tetragonal ordered Cs0.5Rb1.5Se (space group P-4m2, no. 115)
functional: HSE06
unit cell volume (6 atoms): 272.8 Å³

tetragonal perovskite BaTiO3
functional: PBEsol
unit cell volume: 63.37 Å³
number of formula units Z: 1

trigonal KSrCaNF2 (space group P3m1, no. 156)
functional: r2SCAN
unit cell volume (Z = 1): 105.2 Å³
volume per atom: 17.53 Å³

orthorhombic Tl4F3Br (space group Pmmm, no. 47)
functional: PBEsol
unit cell volume: 201.0 Å³
number of formula units Z: 1

orthorhombic CaAuP (space group Amm2, no. 38)
functional: PBEsol
unit cell volume: 123.1 Å³
number of atoms in the cell: 6

orthorhombic HfTiGe2O8 (space group Immm, no. 71)
functional: PET-OMat-S (machine-learned potential)
unit cell volume: 258.6 Å³
number of formula units Z: 2

monoclinic La2CrOsO6 (space group P21/c, no. 14)
functional: r2SCAN
unit cell volume (Z = 2): 245.8 Å³

tetragonal CuAl2PS2 (space group I-4m2, no. 119)
functional: r2SCAN
unit cell volume: 228.9 Å³
number of formula units Z: 2

tetragonal ordered Cd0.5Hg0.5Te (space group P-4m2, no. 115)
functional: PET-OMAD-S (machine-learned potential)
unit cell volume (4 atoms): 137.8 Å³
volume per atom: 34.44 Å³

orthorhombic Nd(HSeO3)(SeO3)·2H2O (space group P212121, no. 19)
functional: r2SCAN+rVV10
unit cell volume (64 atoms): 750.7 Å³

tetragonal Be2GeSiAs4 (space group I-4, no. 82)
functional: r2SCAN
unit cell volume: 309.6 Å³
number of atoms in the cell: 16

tetragonal ordered W0.5Mo2.5Al (space group P-4m2, no. 115)
functional: HSE06
unit cell volume: 119.5 Å³
number of atoms in the cell: 8
volume per atom: 14.94 Å³